Computed values

At the DFT-r2SCAN level, Ga2PdMgSr (Imm2) shows an imaginary part of the interband dielectric function at 3 eV of 8.6 and an imaginary part of the interband dielectric function at 5 eV of 4.1.

At the DFT-r2SCAN level, In2Ag2MgLa (P-3m1) shows an imaginary part of the interband dielectric function at 0.5 eV of 59, an imaginary part of the interband dielectric function at 0.75 eV of 49, an imaginary part of the interband dielectric function at 1 eV of 25, an imaginary part of the interband dielectric function at 1.25 eV of 19, an imaginary part of the interband dielectric function at 1.5 eV of 14 and an imaginary part of the interband dielectric function at 2 eV of 15.

According to DFT-r2SCAN, RhMo3Ta4 (Pmmm) has an imaginary part of the interband dielectric function at 3 eV of 18 and an imaginary part of the interband dielectric function at 5 eV of 16.

At the DFT-r2SCAN level, Co4NbTa (F-43m) shows an imaginary part of the interband dielectric function at 3 eV of 24 and an imaginary part of the interband dielectric function at 5 eV of 9.5.

At the DFT-r2SCAN level, Zn5Cu4Y2 (Immm) shows an imaginary part of the interband dielectric function at 0.5 eV of 107, an imaginary part of the interband dielectric function at 0.75 eV of 72, an imaginary part of the interband dielectric function at 1 eV of 41, an imaginary part of the interband dielectric function at 1.25 eV of 30, an imaginary part of the interband dielectric function at 1.5 eV of 27 and an imaginary part of the interband dielectric function at 2 eV of 14.

According to DFT-r2SCAN, OsHo2B6 (Pbam) has an imaginary part of the interband dielectric function at 0.5 eV of 16, an imaginary part of the interband dielectric function at 0.75 eV of 11, an imaginary part of the interband dielectric function at 1 eV of 10, an imaginary part of the interband dielectric function at 1.25 eV of 11, an imaginary part of the interband dielectric function at 1.5 eV of 13 and an imaginary part of the interband dielectric function at 2 eV of 14.

According to DFT-r2SCAN, IrRuCa2Si2 (P-4m2) has an imaginary part of the interband dielectric function at 3 eV of 8.9 and an imaginary part of the interband dielectric function at 5 eV of 6.4.

At the DFT-r2SCAN level, V4TiZr (I-4m2) shows an imaginary part of the interband dielectric function at 3 eV of 18 and an imaginary part of the interband dielectric function at 5 eV of 9.6.